| formula | symmetry | system | theory | remark | result |
|---|---|---|---|---|---|
| rock-salt BaPo | - | - | r²SCAN | - | lattice thermal conductivity in its best direction at 300 K by the Boltzmann equation in r2SCAN 5.60 W/(m K); rise in the lattice thermal conductivity in r2SCAN at 300 K with one isotope of each element 0.16 % |
| ZnMg2S3 | Cc | - | r²SCAN | - | lattice thermal conductivity in its best direction at 300 K by the Boltzmann equation in r2SCAN 13.98 W/(m K) |
| AlZnON | Pmc21 | - | r²SCAN | - | lattice thermal conductivity in its best direction at 300 K by the Boltzmann equation in r2SCAN 28.95 W/(m K) |
| LuZn3GaO6 | R3m | - | r²SCAN | - | lattice thermal conductivity in its best direction at 300 K by the Boltzmann equation in r2SCAN 23.38 W/(m K); rise in the lattice thermal conductivity in r2SCAN at 300 K with one isotope of each element 3.05 % |
| InAsO3 | Pnma | temperature: 300 | r²SCAN | - | lattice thermal conductivity in its best direction at 300 K by the Boltzmann equation in r2SCAN 8.60 W/(m K); mean lattice thermal conductivity with one isotope of each element at 300 K by the Boltzmann equation in r2SCAN 8.18 W/(m K); share of the heat-carrying phonons' scattering that is by four-phonon collisions at 300 K by the Boltzmann equation in r2SCAN 3.8 %; free path beyond which half of the heat is carried at 300 K by the Boltzmann equation in r2SCAN 40.9 nm; lattice thermal conductivity along a at 300 K by the Boltzmann equation in r2SCAN 7.48 W/(m K); lattice thermal conductivity along b at 300 K by the Boltzmann equation in r2SCAN 8.38 W/(m K) |
| ScAsS | P21/m | temperature: 300 | r²SCAN | without scattering by electrons; metallic, and in good metals electrons carry most of the heat; the lattice part leaves out scattering by electrons, so may be too high | lattice thermal conductivity in its best direction at 300 K by the Boltzmann equation in r2SCAN 11.69 W/(m K); mean lattice thermal conductivity with one isotope of each element at 300 K by the Boltzmann equation in r2SCAN 8.79 W/(m K); lattice thermal conductivity along a at 300 K by the Boltzmann equation in r2SCAN 10.92 W/(m K); lattice thermal conductivity along b at 300 K by the Boltzmann equation in r2SCAN 11.69 W/(m K); lattice thermal conductivity along c at 300 K by the Boltzmann equation in r2SCAN 3.68 W/(m K) |
| calcite-type AlBO3 | - | temperature: 300 | r²SCAN | - | lattice thermal conductivity in its best direction at 300 K by the Boltzmann equation in r2SCAN 46.06 W/(m K); mean lattice thermal conductivity with one isotope of each element at 300 K by the Boltzmann equation in r2SCAN 45.72 W/(m K); share of the heat-carrying phonons' scattering that is by four-phonon collisions at 300 K by the Boltzmann equation in r2SCAN 3.4 %; free path beyond which half of the heat is carried at 300 K by the Boltzmann equation in r2SCAN 36.8 nm; lattice thermal conductivity along a at 300 K by the Boltzmann equation in r2SCAN 46.06 W/(m K); lattice thermal conductivity along b at 300 K by the Boltzmann equation in r2SCAN 46.06 W/(m K) |
| GeSi2O6 | C2 | temperature: 300 | r²SCAN | - | lattice thermal conductivity in its best direction at 300 K by the Boltzmann equation in r2SCAN 9.75 W/(m K); mean lattice thermal conductivity with one isotope of each element at 300 K by the Boltzmann equation in r2SCAN 6.69 W/(m K); share of the heat-carrying phonons' scattering that is by four-phonon collisions at 300 K by the Boltzmann equation in r2SCAN 31.7 %; free path beyond which half of the heat is carried at 300 K by the Boltzmann equation in r2SCAN 22.9 nm; lattice thermal conductivity along a at 300 K by the Boltzmann equation in r2SCAN 4.77 W/(m K); lattice thermal conductivity along b at 300 K by the Boltzmann equation in r2SCAN 5.40 W/(m K) |